According to DFT (r2SCAN), α-uranic oxide (P-3m1) has a density of 9.29 g/cm³ and a cohesive energy of 6.67 eV/atom. Experimentally, it has a density of 7.3 g/cm³ (α, hexagonal).
At the r2SCAN+rVV10 level, ScIBr (P6₃mc) (remark: the magnetic order is undecided) shows a net magnetic moment of 0.00 μB per atom.
At the DFT (r2SCAN) level, ZrMoRu2N2 (P4mm) shows a theoretical band gap of 0.00 eV.
According to DFT (r2SCAN), Tl2TiO3 (Cmcm) has a density of 8.22 g/cm³, an energy above competing phases of 76 meV/atom and a cohesive energy of 4.90 eV/atom.
At the r2SCAN+rVV10 level, ScIrAs (P4/nmm) shows a density of 9.69 g/cm³, a cohesive energy of 5.97 eV/atom and a states at Fermi level of 0.51 per eV per atom.
According to DFT-PBE, MnCoGa₂ (I4/mmm) has a formation energy of -0.13 eV per atom.
According to a calculation of masses (PBEsol's bands fitted to HSE06's, with spin-orbit coupling), Tl2O (P-3m1) (carriers: holes) has a mean hole mass in HSE06 of 0.19 mₑ, a hole mass in HSE06, in the lightest direction of 0.19 mₑ, a hole mass in HSE06, in the heaviest direction of 0.19 mₑ, a density-of-states mass of the holes in HSE06 of 1.46 mₑ, an assured density-of-states mass of the holes in HSE06 of 1.46 mₑ and a complexity factor of the holes in HSE06 of 21.8.
According to DFT (r2SCAN), MgMn₂O₄ (magnesium manganese(III) oxide) (P4₁22) (remark: the magnetic order is undecided) has a largest atomic moment of 3.86 μB, a magnetisation of 0.32 T and a lead of parallel spins over the best other order of -36 meV per magnetic atom. Measurements on MgMn2O4 (phase not stated) find a saturation moment per atom of 0.029 μB (4.2 K, approximate).
According to DFT-PBEsol, spinel magnesium orthogermanate (+0.75% (001) biaxial strain) has a theoretical band gap of 3.16 eV. When Mg2GeO4 (spinel, Fd-3m) is measured, the optical gap is 5.1 eV (film, spectroscopic ellipsometry).
According to VASP (PBE), Si(111)–CN (ε = −1%) has a grafting energy of 0.114 eV per site, an ionisation potential of 8.84 eV and an electron affinity of 8.36 eV.
According to DD-r2SCANH with spin-orbit coupling, Te₃S₉ (R3) has an excess of the least direct gap over the band gap by DD-r2SCANH of 0.31 eV.
At the DFT (LDA) level, a nitrogen substitutional on oxygen (3-fold site) in high-temperature clinoenstatite (magnesium metasilicate) (doped with 8.33% nitrogen) shows a theoretical widest gap near the Fermi level of 3.048 eV and a theoretical gap between filled and empty levels of 0.637 eV. Experimentally, undoped MgSiO3 (enstatite, Pbca) has a band gap of 8.8 eV (300 K, normal-incidence specular reflectance).